r²SCAN gives a neutral cesium vacancy in cubic Cs$_{2}$NaCrF$_{6}$ (space group Fm$\bar{3}$m, No. 225) (40-atom cell, chemical potentials of the pure elements) (remark: doubtful) a defect formation enthalpy ΔH$_{f}$ of 4.97 eV.
r²SCAN predicts that a neutral beryllium vacancy in orthorhombic BeGeN$_{2}$ (space group Pca2$_{1}$, No. 29) (in the beryllium-rich limit) has a defect formation enthalpy ΔH$_{f}$ of 6.49 eV.
rVV10 predicts that a neutral platinum vacancy (next to 6 Te) in trigonal PtSeTe (space group P$\bar{3}$m1, No. 164) (36-atom cell, chemical potentials of the pure elements) has a defect formation enthalpy ΔH$_{f}$ of 2.10 eV.
r²SCAN+U gives a neutral nickel vacancy in hexagonal perovskite Ba$_{3}$NiIr$_{2}$O$_{9}$ (in the nickel-rich limit) a defect formation enthalpy ΔH$_{f}$ of 2.13 eV.